Computed values

Q: What does r2SCAN shifted to the HSE06 gap give for Rb4H4Te2O10·10H2O [P-1]?
A: The direct absorption edge (α = 1 μm⁻¹) is 5.57 eV, the computed absorption threshold measured from the band-gap energy is 0.37 eV, the direct absorption edge (α = 10 μm⁻¹) is 6.08 eV, the absorption coefficient at 589 nm from direct transitions is 0.00 per μm and the ideal solar cell efficiency for a 0.5 μm thick absorber with direct absorption only is 0.0 %.

Task: estimate the DFT-r2SCAN result for Ba2ScInO6 [Fm-3m].
Answer: incompressibility 120 GPa

Q: What does DFT-r2SCAN give for Ag₂SnGeS₄ [Pmn2₁]?
A: The root-mean-square displacement of Ag along one axis at 0 K is 0.056 Å, the root-mean-square displacement of Sn along one axis at 0 K is 0.047 Å, the root-mean-square displacement of Ge along one axis at 0 K is 0.043 Å and the root-mean-square displacement of S along one axis at 0 K is 0.056 Å.

Task: estimate the optPBE-vdW result for the point defect Sc_Ag (q = 0) (site 2 of 3) in Sc₆IrAg₅ [C2/m] (36-atom supercell).
Answer: near-Fermi-level density of states (DOS, window half-width ≈ 0.4 eV) 0.973 states/eV per atom

Task: estimate the r2SCAN+rVV10 result for Ag₃CrSe₄ [P4̄3m].
Answer: mean Ag on-site force constant 73 N/m, mean Cr on-site force constant 180 N/m and mean Se on-site force constant 119 N/m

Q: What does r2SCAN+rVV10 give for GeSn₂S₃Se₃ [R3] (with the lattice vectors of HfSn₂S₃Se₃)?
A: The avg. NN distance r_NN is 2.546 Å and the avg. NN distance at the Ge site (6 neighbors) is 2.530 Å.

Task: estimate the r2SCAN+D3(BJ) result for Sc₂S₂Se [R3m].
Answer: volume per atom 22.0 Å^3/atom

Task: estimate the DFT-HSE06 result for ScCoRuSi₂ [I4̄m2].
Answer: computed bandgap 0.00 eV

Q: What does r2SCAN+rVV10 give for FrMgI3 [P63/mmc]?
A: The distance to the convex hull is 0.0 meV per atom, the density is 5.12 g/cm3 and the formation energy with SOC is -1.448 eV atom⁻¹.

Q: What does r2SCAN+U give for MgV₄O₈F₄ [P1]?
A: The C24 is 17.3 GPa, the C25 is 17.9 GPa, the C26 is 6.2 GPa, the C34 is 15.3 GPa, the C35 is 12.6 GPa and the C36 is -5.2 GPa.

Task: estimate the r2SCAN with HSE06 band edges result for the point defect Hᵢ in wurtz-stannite Li₂CdSnS₄ (under the most favorable growth conditions for the defect).
Answer: formation energy at the VBM for charge state +1 -0.40 eV and formation energy at the VBM for charge state -1 4.44 eV

Task: estimate the DFT-r2SCAN result for KCOF₃ [P2₁/c].
Answer: mean K Bader volume 19.3 Å^3, mean C Bader volume 2.1 Å^3, mean O Bader volume 16.7 Å^3 and mean F Bader volume 14.7 Å^3